First-principles data

- Y6GaS5 [C2/m]: DFT (r2SCAN) mean Bader basin volume (Y) 15.6 Å³, mean Bader basin volume (Ga) 32.1 Å³, mean Bader basin volume (S) 27.7 Å³
- ZrTa₂Al₄ [I4/mmm]: DFT (r2SCAN) volume 17.4 Å³/atom
- CaMg4Cu [Pmma]: DFT (r2SCAN) mean Bader charge (Ca) 1.28 e, mean Bader charge (Mg) 0.67 e, mean Bader charge (Cu) -3.95 e
- LaRuAs₂ [I4/mmm]: DFT (r2SCAN) interband ε2 (3 eV) 8.9, interband ε2 (5 eV) 9.6